First-principles data

compound & space group & case & method & hole POP scattering rate at 300 K (undoped crystal) [per ps] & Seebeck coefficient calculated with AMSET at 300 K and a hole concentration of 10¹⁹ cm⁻³ [μV/K] \\
\hline
orthorhombic ordered Sn$_{0.5}$Ge$_{0.5}$P$_2$ & Pnma & temperature: 300, bands: hse06, carriers: holes, doping: 19 & AMSET without the carriers' screening of phonons (r2SCAN's bands fitted to HSE06's, with spin-orbit coupling) & 15.0 & 419 \\